DFT results

optPBE-vdW run on Au4SrSb in F-43m, neutral antisite Au on the Sb sublattice, pure-element reservoirs, 24-atom supercell finished: defect formation enthalpy ΔHf = -0.15 eV
r2SCAN+rVV10 run on AcNa2RbBr6 in R3 finished: calculated electronic band gap = 4.96 eV
MACE-MPA-0 (machine-learned potential) run on RuSc6Se2 in P-62m finished: bulk elastic modulus = 77 GPa
HSE run on tetragonal SnCsBr3, under biaxial strain of -1.5% in the (001) plane finished: calculated minimum direct band gap = 1.047 eV, strain-induced change in total energy = 2.073 meV/atom, mean in-plane stress σ∥ (positive = tensile) = -0.559 GPa
r²SCAN run on Ca3Cu2O5 in Immm finished: modulus of rigidity = 71.7 GPa, Young modulus = 182 GPa, Poisson ratio (ν) = 0.27, calculated density = 4.49 g/cc, bulk modulus B = 123 GPa, universal anisotropic index = 1.3
GGA-PBEsol run on Pd2AgSn in P4/mmm, neutral Ag interstitial, 32-atom cell (remark: doubtful: a label or description may not fit the structure that was computed) finished: near-Fermi-level density of states (DOS, window half-width ≈ 0.4 eV) = 0.417 states/eV per atom
r2SCAN+U run on MoWCrO6 in P-31c finished: calculated density = 7.11 g/cc
r2SCAN+rVV10 run on P42/mnm MnF2(100) on P3221 SiO2(01-11) finished: separation work = 0.661 J m⁻², shortest interatomic distance across the interface = 1.62 Å, interface dipole potential = 0.394 eV
r2SCAN+U run on V2Mn2O7 in P21/c finished: ΔHf = -2.32 eV per atom
r2SCAN+rVV10 run on ordered GeSe0.75S0.25 in P-1 finished: modulus of rigidity = 20.9 GPa, Young modulus = 50.6 GPa, Poisson ratio (ν) = 0.21, calculated density = 5.04 g/cc, bulk modulus B = 25.8 GPa, universal anisotropic index = 1.6
r2SCAN+U run on CaPuO2Br in P21/m finished: magnitude of the Pu spin magnetic moment with spin-orbit coupling = 4.03 μB
r²SCAN run on Al2ZnGeN4 in I-42m, evaluated at temperature T = 600 K finished: third-order force as a percentage of the second-order force for classical thermal displacements = 19, percent 4-phonon contribution to τ⁻¹ of heat-carrying phonons = 6, wave-like tunneling share of κL in percent = 1